When ThSe2Cl2 (space group C2/m, #12) (-1.5% equibiaxial strain in (001)) is calculated with HSE06+D3(BJ), the theoretical smallest direct gap is 1.971 eV, the energy relative to the unstrained cell is 2.857 meV/atom and the mean in-plane stress, positive in tension is -1.104 GPa. When SiTeS (space group P21/c, #14) is calculated with r2SCAN+rVV10 and r2SCAN, the strongest Raman line is 101 cm-1, the strongest Raman line percent of area is 21, the strongest Raman line efficiency is 1500 ×10⁻⁹ per cm per sr, the total Raman efficiency is 7100 ×10⁻⁹ per cm per sr and the mean electronic permittivity is 5.71. When V3Rh4Zn intermetallic (space group Pmma, #51) is calculated with r²SCAN, the field gradient Vzz (Zn) is -1.43 ×10²¹ V/m², the field gradient's asymmetry (Zn) is 0.12, the quadrupole coupling size (Zn) is 4.22 MHz and the highest NQR line (Zn) is 1.26 MHz. When Co3Ni (space group P63/mmc) (at 8 GPa) is calculated with mBEEF (remark: doubtful: it includes the strain energy of another functional's geometry), the enthalpy relative to the P-6m2 structure is -29.65 meV/atom. We ran r²SCAN on LaRhZnIn3 intermetallic (space group Pmma, #51) and found that its states at the Fermi level per eV per atom of its element (La 5d) is 0.54, its states at the Fermi level per eV per atom of its element (La 4f) is 0.075, its states at the Fermi level per eV per atom of its element (Rh 4d) is 0.32, its states at the Fermi level per eV per atom of its element (Zn 3d) is 0.012, its states at the Fermi level per eV per atom of its element (In 5s) is 0.018 and its states at the Fermi level per eV per atom of its element (In 5p) is 0.29. We ran PET-MAD-S 1.6 (machine-learned potential) on Ta3Pd2 intermetallic (space group I4/mmm, #139) and found that its volume is 16.7 Å³ per atom. When Mg2CdZn3Se6 (space group P3m1) is calculated with HISS, the theoretical band gap is 2.73 eV. When the titanium tungsten silicide TiWSi4 (space group F222, #22) is calculated with GGA-PBEsol, the phonon-limited resistivity at 300 K is 23.4 μΩ cm. When SrLaMgTaO6 (space group Pc, #7) is calculated with r²SCAN, the theoretical band gap is 4.64 eV. We ran r²SCAN on NbWGa intermetallic (space group I4mm, #107) and found that its formation energy is -0.09 eV per atom. When Hf2MoCo intermetallic (space group P4/mmm, #123) is calculated with r²SCAN, the formation energy is -0.18 eV per atom. We ran r²SCAN on VCr8 intermetallic (space group I4/mmm, #139) (remark: doubtful: the reference from which the result counts may be unsound) and found that its formation energy is 0.19 eV per atom.